Crystal  Space group  Functional  Result
ZrLa<sub>2</sub>S<sub>5</sub>  #62  HSE06+D3  volume of the unit cell (32 atoms) 666.2 Å³
Al<sub>8</sub>NiTi<sub>2</sub>  #123  r2SCAN+SOC  cell volume V 168.4 Å³; number of formula units Z 1